First-principles data

ordered Ge0.25Si0.75O2 (space group P3_221, no. 154), Cl_{O} center, site 6c at 0.06 0.85 0.56, in the growth that favours it most by r2SCAN with HSE06 band edges => E_form at the VBM (q = +1) -1.35 eV, E_form at the VBM (q = 0) 2.93 eV, E_form at the VBM (q = -1) 7.58 eV
YHCl2 (space group P63/mmc) by r2SCAN+rVV10 => principal EFG component Vzz at the Cl site 0.58 ×10²¹ V/m², asymmetry parameter of the electric field gradient at Cl 0.00, magnitude of the Cl quadrupole coupling constant 1.14 MHz, highest Cl NQR frequency 0.568 MHz